With PET-OMat-S (machine-learned potential), we obtain for t-HfO2 a unit cell volume of 67.50 Å³, a number of atoms in the cell of 6 and a volume per atom of 11.25 Å³.
With sX-LDA, we obtain for CaLaRhPt (space group Amm2) a unit cell volume of 179.4 Å³ and a number of atoms in the cell of 8.
With r²SCAN, we obtain for AgHgZnInSeS3 (space group P1) a unit cell volume (8 atoms) of 194.4 Å³.
Calculations on Sc2Ru3Sn (space group Cmmm) with r²SCAN yield a unit cell volume (Z = 2) of 195.2 Å³.
Calculations on 2H-CuGaO2 with GGA-PBE yield a unit cell volume (8 atoms) of 91.47 Å³ and a volume per atom of 11.43 Å³.
Calculations on hcp Ag (space group P6_3/mmc) with PET-OMat-S (machine-learned potential) yield a unit cell volume (2 atoms) of 35.70 Å³.
Calculations on BePbSb2 (space group I-42d) with PET-OMAD-S (machine-learned potential) yield a unit cell volume (16 atoms) of 457.2 Å³ and a volume per atom of 28.57 Å³.
With PET-MAD-S 1.6 (machine-learned potential), we obtain for HfTi7Si8 (space group Pmmm) a unit cell volume of 237.8 Å³ and a number of formula units Z of 1.
With GGA-PBEsol, we obtain for NbTa5W3 (space group Imm2) a unit cell volume of 304.3 Å³ and a number of formula units Z of 2.
With HSE, we obtain for AgAuSnO2 (space group C2/c) a unit cell volume of 344.9 Å³, a number of formula units Z of 4 and a volume per atom of 17.24 Å³.
With vdW-DF2, we obtain for cubic NiSe2 a unit cell volume (Z = 4) of 244.7 Å³ and a volume per atom of 20.39 Å³.
Calculations on C2H6BaN4O5 (space group P2_1/c) with r2SCAN+rVV10 yield a unit cell volume (Z = 4) of 743.0 Å³.
With GGA-PBE, we obtain for ScIr3B2 (space group P6/mmm) a unit cell volume (6 atoms) of 81.24 Å³ and a volume per atom of 13.54 Å³.
Calculations on CoNi2Al6 (space group I4/mmm) with GGA-PBEsol yield a unit cell volume of 268.1 Å³ and a number of formula units Z of 2.
With rev-vdW-DF2, we obtain for Hf3TiS2Se4Te2 (space group Cm) a unit cell volume of 600.3 Å³ and a number of formula units Z of 2.
With r²SCAN, we obtain for YAl2Si2 (space group P-3m1) a unit cell volume (Z = 1) of 99.90 Å³.
Calculations on Sc3AlN4 (space group R-3m) with PET-MAD-S 1.6 (machine-learned potential) yield a unit cell volume (hexagonal axes, 24 atoms) of 252.1 Å³.
Calculations on ScZr2TiBi2 (space group I4mm) with r²SCAN yield a unit cell volume of 285.2 Å³ and a number of formula units Z of 2.
Calculations on Ag2O (space group R-3m) with vdW-DF2 yield a unit cell volume (hexagonal axes) of 301.0 Å³ and a number of atoms in the cell of 18.
Calculations on Hf2CO2 (space group P2_1/m) with r2SCAN+rVV10 yield a unit cell volume of 471.6 Å³ and a number of formula units Z of 8.
With r2SCAN+rVV10, we obtain for LiSbS2 (space group Fdd2) a unit cell volume (32 atoms) of 657.0 Å³ and a volume per atom of 20.53 Å³.
Calculations on Cd4MnSeS4 (space group I-4) with r2SCAN+rVV10 yield a unit cell volume of 497.8 Å³ and a number of atoms in the cell of 20.
Calculations on Rb2Si4O9 (space group P6_3/m) with r²SCAN yield a unit cell volume (Z = 2) of 376.2 Å³.
Calculations on ZrAgZn11 (space group C2/m) with r²SCAN yield a unit cell volume of 388.2 Å³ and a number of atoms in the cell of 26.